Computed values

compound, space group, case, functional, remark, result
α-NbO2, -, hole trapped by its own lattice distortion, r2SCAN meta-GGA, "The perfect crystal gains by a distortion that a defect or a carrier set off in another calculation, so it is probably unstable at 0 K, and these numbers are for the undistorted form", trapping energy 0.35 eV; level energy relative to the VBM (E − E_VBM) 0.79 eV; strain energy of the distorted lattice 0.44 eV
AlGaZnTa, "I-4m2, #119", -, r2SCAN meta-GGA, "metallic, and in good metals electrons carry most of the heat", "electronic thermal conductivity from the Wiedemann–Franz law at 300 K 49 W m-1 K-1; bulk-to-shear modulus ratio 1.49; vl 5.32 km s⁻¹; sound velocity vT (shear mode) 3.16 km s⁻¹; Debye sound velocity vD 3.50 km s⁻¹; θ_Debye 419 K; κph,min 1.0 W m-1 K-1"
CuPtMg2, "Fm-3m, #225", -, r2SCAN meta-GGA, -, bare intraband plasma frequency ħω_p 7.77 eV; lowest plasmon frequency 14.65 eV; plasmonic FOM (−Re ε/Im ε) at 633 nm 1.4; solar absorptivity of the opaque material 21 %; luminous transmittance T_lum for a 10 nm thin film 32 %; average interband contribution to Im(ε) in the 800–2500 nm range 31
CuBaS3, "P21, #4", -, r2SCAN+rVV10, without LO-TO splitting, highest-frequency Γ mode without LO–TO splitting 484 cm^-1
Pu2O2Cl5, "Cmmm, #65", -, r2SCAN+U, -, spin polarization of the current 100 %
Zr2Hf2S3Se5, "P3m1, #156", (0001) plane strained biaxially by -1.5%, r2SCAN+D3(BJ), -, calculated E_gap 0.38 eV
Cu2Mg2Ca3As4, "P-3m1, #164", mobile holes (h⁺), r2SCAN+SOC, "The undoped crystal's own electrons and holes change the coefficient by 10 μV/K or more up to 10¹⁸ per cm³ at 600 K and up to 10¹⁹ at 900 K, and the second set's often at heavier doping and lower temperature too. Those values hang on the gap, and on giving electrons and holes the same relaxation time. r2SCAN usually makes a gap too narrow. HSE06 gives these bands a gap of 0.87 eV", Seebeck coefficient S at T = 600 K and doping concentration 1e+18 cm⁻³ 418 uV/K; Seebeck coefficient S at T = 600 K and doping concentration 1e+19 cm⁻³ 305 uV/K; Seebeck coefficient S at T = 600 K and doping concentration 1e+20 cm⁻³ 124 uV/K
ilmenite-type TaLiO3, -, -, DFT (PBEsol), -, minimum optical phonon frequency ω_min at the Γ point (imaginary modes negative) 116.0 cm^-1
KB3S5, "P1, #1", -1.2% [010] uniaxial strain, r2SCAN meta-GGA, without LO-TO splitting, highest-frequency Γ mode without LO–TO splitting 971 cm^-1
Na9PTe3, "Pm-3m, #221", -, WC, doubtful: it includes the strain energy of another functional's geometry, enthalpy of formation -0.72 eV per atom
monoclinic SrGa4O7 (110)/rhombohedral RbNdO2 (10-14) interface, -, -, r2SCAN+rVV10 with HSE06 band edges, 4f levels left out, valence-band offset (SrGa4O7 minus RbNdO2) -0.55 eV; conduction-band offset (SrGa4O7 minus RbNdO2) -0.96 eV
Co3Cd2O8, "P-1, #2", -, r2SCAN+U, -, hole effective mass mh* at 14° from the b* axis 1.7 m_e; hole effective mass at 21 degrees from the direction perpendicular to the ab plane 2.9 m_e; hole mass 14° off the a-axis 14 m_e
Cu2EuSiS4, "I-42m, #121", -, r2SCAN+U, -, mean Eu spin magnetic moment including the spin polarization it induces 6.99 μB
MgBaAsBr, "P4/nmm, #129", (110) plane strained biaxially by +2%, HSE06 hybrid DFT, -, minimum optical phonon frequency ω_min at the Γ point (imaginary modes negative) 29.31 cm^-1
VZnSiO5, "P-1, #2", -, r2SCAN+U, -, elastic stiffness C11 314 GPa; elastic stiffness C12 101 GPa; elastic stiffness C13 84.6 GPa; elastic stiffness C22 205 GPa; elastic stiffness C23 88.9 GPa; elastic stiffness C33 189 GPa
hexagonal SnTi3, -, -, r2SCAN meta-GGA, -, atomic volume 17.9 Å^3/atom
CrO3, "Ama2, #40", As incorporated on the Cr sublattice, HSE06 hybrid DFT, -, trap level Et − Ev (+2/+1) 1.12 eV; trap depth Ec − Et (+2/+1) 2.29 eV; trap level Et − Ev (+1/0) 1.83 eV; trap depth Ec − Et (+1/0) 1.58 eV; trap level Et − Ev (0/-1) 2.12 eV; trap depth Ec − Et (0/-1) 1.29 eV
BiNi2LaSb, "P4/nmm, #129", "(1 0 0) slab, slab thickness = 9.1 Å", MS-PBEl, -, E_vac − EF 3.83 eV
C3N, "Cmmm, #65", -, r2SCAN meta-GGA, -, calculated HOMO-LUMO gap 0.000 eV
YLaO2Te, "I4mm, #107", -, HSE06 hybrid DFT, doubtful: the result may have an error that comes from the set-up or the analysis, effective mass of electrons 4.05 m_e
Al3InAu2Ca2, "Cm, #8", -, r2SCAN meta-GGA, -, mean net atomic charge of Ca from Bader analysis 1.37 e; mean net atomic charge of Au from Bader analysis -2.65 e; mean net atomic charge of In from Bader analysis -0.22 e; mean net atomic charge of Al from Bader analysis 0.93 e
ZnRuFeW, "F-43m, #216", -, r2SCAN+SOC, -, Fe orbital moment for magnetization along the c axis 0.092 μB; local orbital moment on Fe for spin quantisation along the a axis 0.073 μB
RuCo4Sc5, "P4/mmm, #123", -, r2SCAN meta-GGA, -, calculated E_gap 0.00 eV
hilgardite-1A (Ca2B5O9Cl·H2O), "P1, #1", -, r2SCAN meta-GGA, -, electron DOS effective mass 0.59 m_e; 300 K effective density of conduction-band states NC 1.1e+19 cm⁻³; energy distance from the lowest conduction band to the next 1.00 eV; mh 4.9 m_e; density of states effective mass of holes 9.4 m_e; effective density of states in the valence band at 300 K 7.2e+20 cm⁻³
Ni2Mo, "C2/c, #15", -, r2SCAN+rVV10, -, enthalpy of formation 0.01 eV per atom
NiTaB3, "Cmcm, #63", -, r2SCAN meta-GGA, -, "ε″ (interband, 0.5 eV) 60; ε″ (interband, 0.75 eV) 50; ε″ (interband, 1 eV) 36; ε″ (interband, 1.25 eV) 31; ε″ (interband, 1.5 eV) 29; ε″ (interband, 2 eV) 22"
C4H5N3O5, "P-1, #2", -, r2SCAN+rVV10, -, effective mass of electrons at an angle of 12° to [1−10] 3.1 m_e; effective mass of electrons at an angle of 7° to [110] 7.0 m_e; effective electron mass at 4° to the ab-plane normal 34 m_e
VLiRb2Cl6, "C2/m, #12", -, r2SCAN+U+rVV10, -, energy above hull (E_hull) 0.0 meV per atom; theoretical density 2.97 g/cm^3
CsHgAsS3, P21/c, -, r2SCAN+rVV10, -, rms atomic displacement of cesium per Cartesian direction at 0 K 0.053 angstrom; rms atomic displacement of mercury per Cartesian direction at 0 K 0.045 angstrom; rms atomic displacement of arsenic per Cartesian direction at 0 K 0.047 angstrom; rms atomic displacement of sulfur per Cartesian direction at 0 K 0.060 angstrom
AuSbTe, "P3m1, #156", -, r2SCAN+rVV10, -, mean atoms-in-molecules (AIM) basin volume for Au 23.3 Å³; mean atoms-in-molecules (AIM) basin volume for Sb 24.1 Å³; mean atoms-in-molecules (AIM) basin volume for Te 28.4 Å³
AuPdV, "Pmmm, #47", -2% [001] uniaxial strain, OFR2, -, density of states within about 0.2 eV of the Fermi energy 0.732 states/eV per atom
ZrPd2Si, "Cmcm, #63", -, r2SCAN meta-GGA, -, "ε″ (interband, 0.5 eV) 38; ε″ (interband, 0.75 eV) 28; ε″ (interband, 1 eV) 20; ε″ (interband, 1.25 eV) 23; ε″ (interband, 1.5 eV) 27; ε″ (interband, 2 eV) 21"